{"compound": "LiSi2N3", "space_group": "Cmc21", "method": "DFT (r2SCAN)", "hole mass (along c) [m_e]": 0.97, "hole mass (along a) [m_e]": 3.2, "hole mass (along b) [m_e]": 5.4}
{"compound": "C9H10HoN3O9", "space_group": "P-1", "method": "r2SCAN+rVV10", "hole mass (along c) [m_e]": 2.8, "hole mass (at 3° from the normal to the bc plane) [m_e]": 27}
{"compound": "C15H10CsNO5", "space_group": "P21", "method": "r2SCAN+rVV10", "hole mass (along b) [m_e]": 5.9, "hole mass (at 6° from c) [m_e]": 20}
{"compound": "BaAgP (barium silver phosphide)", "space_group": "P63/mmc", "method": "r2SCAN+rVV10", "hole mass (in the ab plane) [m_e]": 0.16, "hole mass (along c) [m_e]": 0.95}
{"compound": "Bi2Sn3S8 (bismuth tin sulfide)", "space_group": "C2/m", "method": "r2SCAN+rVV10", "hole mass (at 12° from [101]) [m_e]": 0.27, "hole mass (at 22° from c) [m_e]": 1.1, "hole mass (along b) [m_e]": 2.0}
{"compound": "Ho2ReO5 (holmium rhenium oxide)", "space_group": "I4/m", "method": "DFT (r2SCAN)", "hole mass (in the ab plane) [m_e]": 11, "hole mass (along c) [m_e]": 1.4}
{"compound": "Ba6Ru3O12Cl2", "space_group": "P-3m1", "method": "DFT (r2SCAN)", "hole mass (in the ab plane) [m_e]": 19}
{"compound": "Sr3Ti5O12 (strontium titanium oxide)", "space_group": "C2/c", "method": "r2SCAN+U", "hole mass (normal to the ab plane) [m_e]": 28, "hole mass (along b) [m_e]": 35, "hole mass (along a) [m_e]": 38}
{"compound": "KNa2TaO4 (potassium sodium tantalum oxide)", "space_group": "I-42m", "method": "DFT (r2SCAN)", "hole mass (in the ab plane) [m_e]": 8.5, "hole mass (along c) [m_e]": 5.5}
{"compound": "RbTlHg2F8", "space_group": "P2/m", "method": "DFT (r2SCAN)", "hole mass (along b) [m_e]": 2.3, "hole mass (at 3° from [101]) [m_e]": 7.1, "hole mass (at 24° from [10−1]) [m_e]": 27}
{"compound": "BaCaCdSe3", "space_group": "Cmcm", "method": "r2SCAN+rVV10", "hole mass (along c) [m_e]": 0.53, "hole mass (along a) [m_e]": 1.2, "hole mass (along b) [m_e]": 1.9}
{"compound": "AsP3", "space_group": "R3m", "method": "r2SCAN+rVV10", "hole mass (in the ab plane) [m_e]": 3.2, "hole mass (along c) [m_e]": 0.19}